DFT (PBEsol) predicts that BaSrCdAs2 in Cmc21 has a volume of the conventional unit cell (Z = 4) of 588.4 Å³.
PBE+U gives triclinic Rb2Fe3Ge5O14 in P-1, no. 2 a volume of the conventional unit cell of 344.4 Å³ and a number of atoms in the cell of 24.
r2SCAN meta-GGA gives hexagonal Nb2Mn12P7 in P-6, no. 174 a volume of the conventional unit cell of 264.2 Å³ and a number of formula units Z of 1.
DFT (PBEsol) predicts that trigonal In2GaAl3N6 in P3m1, no. 156 has a volume of the conventional unit cell (12 atoms) of 146.6 Å³ and a volume per atom of 12.22 Å³.
PET-OMAD-S (machine-learned potential) gives tetragonal Mg6ZnAl in P4/mmm, no. 123 a volume of the conventional unit cell (8 atoms) of 161.0 Å³.
DFT (PBEsol) predicts that BaCa2Sb2 in P-3m1 has a volume of the conventional unit cell of 188.4 Å³ and a number of atoms in the cell of 5.
HSE06 hybrid DFT gives Ru2Ge3 in P-4c2 a volume of the conventional unit cell (20 atoms) of 300.5 Å³.
DFT (PBEsol) predicts that tetragonal Fe2Pd9Bi in P4/mmm, no. 123 has a volume of the conventional unit cell (12 atoms) of 179.5 Å³ and a volume per atom of 14.96 Å³.
DFT (PBEsol) gives cubic PtAlGa in F-43m, no. 216 a volume of the conventional unit cell (Z = 4) of 205.4 Å³ and a volume per atom of 17.12 Å³.
r2SCAN meta-GGA predicts that monoclinic Mg2Ni2Al in C2/c, no. 15 has a volume of the conventional unit cell (Z = 4) of 303.8 Å³.
r2SCAN meta-GGA gives In5GaTe8 in I-4 a volume of the conventional unit cell of 931.3 Å³ and a number of atoms in the cell of 28.
r2SCAN+U predicts that triclinic Lu16Cu15VO48 in P1, no. 1 has a volume of the conventional unit cell (80 atoms) of 871.2 Å³.